* Hg1 Mn4 Pa1 S8 (space group R3m, No. 160): r2SCAN electronic density of states at the Fermi level N(EF) 0.30 per eV per atom
* C2 Ge1 N1 Nb4 (space group P-6m2, No. 187): r2SCAN electronic density of states at the Fermi level N(EF) 0.41 per eV per atom
* Au1 Pt1 Sb1 (space group C2/m, No. 12): r2SCAN electronic density of states at the Fermi level N(EF) 0.38 per eV per atom
* Ga1 Ir2 Mg3 (space group Fd-3m, No. 227): r2SCAN electronic density of states at the Fermi level N(EF) 0.33 per eV per atom
* Au2 Ba1 Ga5 (space group Immm, No. 71): r2SCAN electronic density of states at the Fermi level N(EF) 0.30 per eV per atom
* ordered Ba0.5Sr0.5Sn2 (space group F-43m, No. 216): r2SCAN electronic density of states at the Fermi level N(EF) 0.084 per eV per atom
* palladseite (Pd17Se15): r2SCAN electronic density of states at the Fermi level N(EF) 0.43 per eV per atom
* Ag1 Se3 (space group I4/mmm, No. 139): r2SCAN electronic density of states at the Fermi level N(EF) 0.23 per eV per atom
* Nb2 Ni1 Rh3 (space group Cmmm, No. 65): r2SCAN electronic density of states at the Fermi level N(EF) 0.79 per eV per atom
* Hf1 Ir6 Sc5 (space group Immm, No. 71): r2SCAN electronic density of states at the Fermi level N(EF) 0.51 per eV per atom
* Al4 Pd1 Pt1 Sr2 (space group Amm2, No. 38): r2SCAN electronic density of states at the Fermi level N(EF) 0.44 per eV per atom
* BaCaB12 (space group Fm-3m): r2SCAN electronic density of states at the Fermi level N(EF) 0.011 per eV per atom
* Bi1 Mo2 S2 (space group P2_1/m, No. 11): r2SCAN electronic density of states at the Fermi level N(EF) 0.39 per eV per atom
* Cu1 Fe1 O1 (space group P4/nmm, No. 129): r2SCAN electronic density of states at the Fermi level N(EF) 0.099 per eV per atom
* Ag1 La4 (space group I4/mmm, No. 139): r2SCAN electronic density of states at the Fermi level N(EF) 0.85 per eV per atom
* La2Ag3Ga5 (space group Ibam): r2SCAN electronic density of states at the Fermi level N(EF) 0.43 per eV per atom
* B3 Fe10 Ga1 (space group Fm-3m, No. 225): r2SCAN electronic density of states at the Fermi level N(EF) 0.41 per eV per atom
* Ag1 Cu2 Ni1 Sc4 (space group R-3m, No. 166): r2SCAN electronic density of states at the Fermi level N(EF) 0.69 per eV per atom
* Mg14 Sn1 Zn1 (space group Amm2, No. 38): r2SCAN electronic density of states at the Fermi level N(EF) 0.39 per eV per atom
* ScMgZr (space group P4/nmm): r2SCAN electronic density of states at the Fermi level N(EF) 0.70 per eV per atom
* La4 Mg1 Ni2 (space group Cc, No. 9): r2SCAN electronic density of states at the Fermi level N(EF) 0.94 per eV per atom
* ZrNi4Ga3 (space group R-3m): r2SCAN electronic density of states at the Fermi level N(EF) 0.62 per eV per atom
* Ni1 Rh2 W1 (space group I4/mmm, No. 139): r2SCAN electronic density of states at the Fermi level N(EF) 0.83 per eV per atom
* Mn21Ga2C6 (space group C2): r2SCAN electronic density of states at the Fermi level N(EF) 0.51 per eV per atom
* Cu1 Pa1 Rb1 Te4 (space group P2_1/m, No. 11): r²SCAN+rVV10 electronic density of states at the Fermi level N(EF) 0.16 per eV per atom
* Mg3In5 (space group I4/mmm): r2SCAN electronic density of states at the Fermi level N(EF) 0.36 per eV per atom
* Ag1 Ga1 Zn4 (space group C2/c, No. 15): r2SCAN electronic density of states at the Fermi level N(EF) 0.25 per eV per atom
* Al3 Au5 (space group P4/mmm, No. 123): r2SCAN electronic density of states at the Fermi level N(EF) 0.23 per eV per atom
* Ag3 Al4 Ba2 Ge1 (space group P-4m2, No. 115): r2SCAN electronic density of states at the Fermi level N(EF) 0.61 per eV per atom
* B4 Rh6 Sc1 Sr1 (space group Pmmm, No. 47): r2SCAN electronic density of states at the Fermi level N(EF) 0.28 per eV per atom
* CuAgZn (space group P4/nmm): r2SCAN electronic density of states at the Fermi level N(EF) 0.24 per eV per atom
* Fe4 Pd1 Zr1 (space group F-43m, No. 216): r2SCAN electronic density of states at the Fermi level N(EF) 0.87 per eV per atom